Computed values

| formula | space group | method | result |
|---|---|---|---|
| Al1 B2 Fe2 Ru4 | P4/mmm | PBE | volume of the unit cell 209.5 Å³; number of formula units Z 2 |
| Cu2 In1 Sr2 | Immm | r²SCAN+rVV10 | volume of the unit cell (10 atoms) 250.5 Å³; volume per atom 25.05 Å³ |
| Hf3ZrS8 | R-3m | r²SCAN+D3(BJ) | volume of the unit cell (hexagonal axes) 821.2 Å³; number of atoms in the cell 36 |
| α-Ta2C | - | MACE-MPA-0 (machine-learned potential) | volume of the unit cell (Z = 1) 41.45 Å³ |
| Ag2 Cl3 Cs1 | Immm | PBEsol | volume of the unit cell 324.6 Å³; number of formula units Z 2 |
| Ba2TeSe | P4/mmm | r²SCAN | volume of the unit cell 162.1 Å³; number of formula units Z 1 |
| ordered BeTe0.8S0.2 | I-4m2 | r²SCAN+rVV10 | volume of the unit cell 412.8 Å³; number of atoms in the cell 20; volume per atom 20.64 Å³ |
| CuBr | P63/mmc | MS2 | volume of the unit cell 86.30 Å³; number of formula units Z 2; volume per atom 21.58 Å³ |